Simulation summary

Compound, Space group, System, Theory, Remark, Surface energy σ [J m⁻²]
SnWO4, P21/c, (100) surface, DFT-r2SCAN, -, 0.19
ternary skutterudite Ge3Rh2Se3, "R-3, #148", "(11-20)-oriented surface, half a plane of Rh4Ge2Se2 termination above Ge2Se2", DFT-r2SCAN, -, 1.21
Nb2O15Sb4, "P2_1, #4", (001)-oriented surface, DFT-r2SCAN, -, 0.51
SnTe3, "P4/mmm, #123", (001)-oriented surface, r²SCAN+rVV10, -, 0.32
Ru3Si, "P4/mmm, #123", "(001)-oriented surface, half a plane of Si termination above Ru", DFT-r2SCAN, -, 2.52
FePt2W, "P4/mmm, #123", "(110)-oriented surface, film 3.8 angstroms in thickness", DFT-HSE06, doubtful: it includes the strain energy of another functional's geometry, 2.49
AlAuTi, "F-43m, #216", "(110)-oriented surface, film 8.5 angstroms in thickness", DFT (LDA), doubtful: it includes the strain energy of another functional's geometry, 2.18
Be2CdTe3, "Cc, #9", (100)-oriented surface, r²SCAN+rVV10, -, 0.46